Crystal  Space group  Case  Theory  Result
HfSiO4  I41/amd  -  HSE06  magnetization M 0.0 μB/atom
Na3BiO3  I-43m  -  r2SCAN  mean atomic volume 16 Å³ per atom
trigonal iron hafnium nitride Fe4HfN5  P3m1, no. 156  -  r2SCAN  density ρ 6.94 g/cm^3; energy relative to competing phases 36 meV atom⁻¹; atomization energy per atom 5.40 eV per atom; DOS at the Fermi level 0.10 per eV per atom
MnAl3O6  P1  -  r2SCAN+U  density ρ 4.31 g/cm^3; energy relative to competing phases 42 meV atom⁻¹
Ni-decorated Zr Σ7(21-30) boundary (2 solute atoms)  -  -  PBE  grain boundary energy -0.598 J/m²; solute segregation energy ΔE_seg -1.61 eV per solute; weakest-bound solute segregation energy -1.81 eV
rhombohedral sodium zinc scandium sulfide NaZn3ScS5  R3m, no. 160  temperature: 300  Boltzmann equation in r2SCAN  mean κ_lat at T = 300 K obtained by solving the phonon Boltzmann equation with r2SCAN force constants 6.04 W/(m K)
orthorhombic TlInO2Cl2  Pmm2, no. 25  -  r2SCAN+rVV10  valence-band-edge weight projected onto oxygen p orbitals 84 %
rhombohedral InAlNSb  R3m, no. 160  -  MACE-MPA-0 (machine-learned potential)  softest optical mode frequency at q = 0 (negative if unstable) 66.81 cm^-1